Computed values

| Formula | Symmetry | Functional | Result |
|---|---|---|---|
| Mg2CdPr | Fm-3m | PBE | unit cell volume (Z = 4) 394.1 Å³ |
| Cs2PbSn | Cc | r²SCAN+rVV10 | unit cell volume (32 atoms) 1528 Å³ |
| zinc diselenite (ZnSe2O5) | C2/c | r²SCAN+D4 | unit cell volume (32 atoms) 420.5 Å³ |
| CsRbIrClBr5 | Imm2 | PET-OMat-S (machine-learned potential) | unit cell volume (Z = 2) 627.6 Å³ |
| BaMnZnF6 | P312 | PBEsol | unit cell volume 142.6 Å³; number of atoms in the cell 9; volume per atom 15.84 Å³ |
| TaVO5 | Pmc2_1 | PBE | unit cell volume (14 atoms) 225.9 Å³; volume per atom 16.14 Å³ |
| Li2SiGe3As6 | P1 | HSE06 | unit cell volume 270.7 Å³; number of formula units Z 1; volume per atom 22.56 Å³ |
| silicon diselenide (SiSe2) | Ibam | HSE06+D3 | unit cell volume (12 atoms) 359.5 Å³ |